Simulation summary

HSE06 hybrid DFT gives the complex formed by a Li-on-Al substitution and a N monovacancy in AlN (remark: shallow levels aren't counted) a most positive stable charge state of 2 e and a lowest stable q of -2 e. HSE06 hybrid DFT gives the complex formed by a B-on-Si substitution and a C-on-N substitution in beta-Si3N4 (remark: shallow levels aren't counted) a most positive stable charge state of 2 e and a lowest stable q of -2 e. HSE06 hybrid DFT predicts that the complex formed by a C-on-Si antisite defect and the F interstitial in 4H-SiC (remark: the host may rearrange around C_Si–F_i(+1); C_Si–F_i can rearrange into a lower defect; shallow levels aren't counted) has a most positive stable charge state of 1 e. HSE06 hybrid DFT predicts that the complex formed by a Be-on-Ga substitution and a Ga-on-Sb antisite defect in GaSb (remark: shallow levels aren't counted) has a most positive stable charge state of -1 e and a lowest stable q of -3 e. HSE06 hybrid DFT gives the complex formed by an Al-on-Hf substitution and a Sr-on-Hf substitution in HfZrO4 [Pc] (modeled as an ordered alloy) (remark: the host may rearrange around Al_Hf–Sr_Hf(0); shallow levels aren't counted) a most positive stable charge state of 0 e. HSE06 hybrid DFT gives a Sc-on-Mg substitution in MgO (remark: shallow levels aren't counted) a most positive stable charge state of 1 e and a lowest stable q of 0 e. HSE06 hybrid DFT predicts that the complex formed by a Sn-on-Hf substitution and a Ti-on-Hf substitution in monoclinic HfO2 [P2_1/c] (remark: shallow levels aren't counted) has a most positive stable charge state of 1 e and a lowest stable q of -3 e. HSE06 hybrid DFT predicts that the complex formed by a Li-on-Ga substitution and a Zn-on-Ga substitution in beta-Ga2O3 (remark: the host may rearrange around Li_Ga–Zn_Ga(+1); shallow levels aren't counted) has a most positive stable charge state of 1 e. HSE06 hybrid DFT predicts that a vacancy of Se next to interstitial H in 2H-WSe2 [P63/mmc] (remark: shallow levels aren't counted) has a most positive stable charge state of 1 e and a lowest stable q of -1 e. HSE06 hybrid DFT gives N on O's site next to interstitial Cu in α-Al2O3 [R-3c] (remark: N_O–Cu_i(+5) may not be converged; shallow levels aren't counted) a most positive stable charge state of 5 e.